Calculated properties

Bi₂GeO₅ in Pnma, orthorhombic
functional: DFT (r2SCAN)
volume of the conventional unit cell: 480.3 Å³
number of atoms in the cell: 32

CsIrF6 in R-3m
functional: SevenNet-0 (machine-learned potential)
volume of the conventional unit cell (hexagonal axes, Z = 3): 467.2 Å³
volume per atom: 19.47 Å³

Nb₂Zr₂HfN₅ in R3m, rhombohedral
functional: PET-OMAD-S (machine-learned potential)
unit cell volume (hexagonal axes): 335.2 Å³
number of formula units Z: 3

3C-SiC in F-43m
functional: r2SCAN+D3(BJ)
cell volume V: 81.77 Å³
number of atoms in the cell: 8

CaBa₃S₄ in Cmmm, orthorhombic
functional: DFT (r2SCAN)
unit cell volume: 490.4 Å³
number of formula units Z: 2

Ru₂VTi in Fm3̄m, cubic
functional: DFT (PBEsol)
unit cell volume: 217.4 Å³
number of formula units Z: 4

zinc-blende magnesium sulfide
functional: SevenNet-0+D3(BJ) (machine-learned potential)
volume of the conventional unit cell (Z = 4): 177.8 Å³
volume per atom: 22.23 Å³

Au4Al in R-3m
functional: EAM (force field)
remark: doubtful: it relaxed to a cell whose proportions differ from the given one's by over 8%
unit cell volume (hexagonal axes, Z = 3): 255.2 Å³

MoVTi₂C₄ in P2/m, monoclinic
functional: PET-MAD-S 1.6 (machine-learned potential)
unit-cell volume: 79.03 Å³
number of formula units Z: 1

ThPb4Bi in Cmcm
functional: r2SCAN+rVV10
unit cell volume (Z = 4): 738.5 Å³

Co₂IrTa in Amm2, orthorhombic
functional: DFT (r2SCAN)
volume of the conventional unit cell: 207.2 Å³
number of atoms in the cell: 16

Ni₂CuAl₃ in Imma, orthorhombic
functional: DFT (r2SCAN)
conventional cell volume (Z = 4): 338.1 Å³
volume per atom: 14.09 Å³

K₃B₁₂H₁₂Cl in R3̄m, rhombohedral
functional: DFT (r2SCAN)
volume of the conventional unit cell (hexagonal axes): 929.9 Å³
number of formula units Z: 3

Ti₃CN₂ in Immm, orthorhombic
functional: DFT (r2SCAN)
unit-cell volume: 116.2 Å³
number of formula units Z: 2

ZnAg₂GeSeTe₃ in Cm, monoclinic
functional: r2SCAN+SOC
unit cell volume: 466.0 Å³
number of formula units Z: 2

CuNi11Al4 in Pm-3m
functional: EAM (force field)
unit cell volume: 198.4 Å³
number of atoms in the cell: 16
volume per atom: 12.40 Å³